orthorhombic Ag2Hg (Immm) by DFT-r2SCAN => total spin moment 0.00 μB per formula unit
hexagonal LuAlO3 (P63/mmc) by DFT-r2SCAN => magnetic moment 0.00 μB/formula unit
monoclinic Fe3CoPt2 (P2/m) by DFT-PBEsol (remark: another spin order may be lower) => total spin moment per formula unit 10.69 μB
CrMnSb2O8 (Cmmm) by AM05 (remark: other calculations of this phase find no net moment) => net magnetic moment 6.93 μB per formula unit
hexagonal perovskite Ba3Ir2NiO9 by DFT-r2SCAN => magnetic moment per formula unit 0.00 μB
cubic Y4InS3 (Pm-3m) by DFT-r2SCAN => total magnetic moment 0.00 μB per formula unit
orthorhombic Sb2TiScO6 (Pmm2) by DFT-PBE => total spin moment per formula unit 0.36 μB
orthorhombic IrCoNiAl3 (Amm2) by DFT-HSE06 (remark: another spin order may be lower) => M_tot per f.u. 1.42 Bohr magnetons
trigonal FeVTe2 (P-3m1) by DFT-HSE06 => magnetic moment 0.00 μB per formula unit
CaMn2P2 (P-3m1) by HISS (remark: other calculations of this phase find no net moment) => net magnetic moment 10.0 μB/formula unit
cubic Rb2RuI6 (Fm-3m) by DFT-PBEsol (remark: another spin order may be lower) => total spin moment 2.00 μB per formula unit
cubic In4C3 (I-43d) by DFT-r2SCAN => total magnetic moment 0.00 μB/formula unit